corundum (alumina), (Ca$_\text{Al}$ + V$_\text{Al}$) complex
functional: hybrid DFT (HSE06)
remark: Ca_Al–v_Al(-1) can rearrange into a lower defect; Ca_Al–v_Al can rearrange into a lower defect
net spin moment (charge -1): 1 μB

monoclinic hafnium oxide [P2$_{1}$/c, #14], (Ti$_\text{Hf}$ + N$_\text{i}$) complex
functional: hybrid DFT (HSE06)
remark: Ti_Hf–N_i can rearrange into a lower defect
net spin moment (charge +3): 0 μB
net spin moment (charge +2): 1 μB
net spin moment (charge +1): 0 μB
net spin moment (charge -1): 0 μB